DFT results

Hf3CoNi2 (space group P4/mmm) by r2SCAN + spin-orbit coupling => spin part of the magnetisation 0.10 T
CoNi3Pt (space group P21/m) by r2SCAN + spin-orbit coupling => spin part of the magnetisation 0.92 T
CaMn6SiO12 (space group I41/acd) by r2SCAN + spin-orbit coupling => spin part of the magnetisation 1.31 T
Mn4FeNi15 (space group P4/mmm) by r2SCAN + spin-orbit coupling => spin part of the magnetisation 1.44 T
Fe2NiRh (space group Pmmm) by r2SCAN + spin-orbit coupling => spin part of the magnetisation 1.87 T
Ni3Pt4Al (space group I4/mmm) by r2SCAN + spin-orbit coupling => spin part of the magnetisation 0.37 T
NbFe9Al2 (space group P4/mmm) by r2SCAN + spin-orbit coupling => spin part of the magnetisation 1.53 T
Fe12SiB5 (space group Immm) by r2SCAN + spin-orbit coupling => spin part of the magnetisation 1.82 T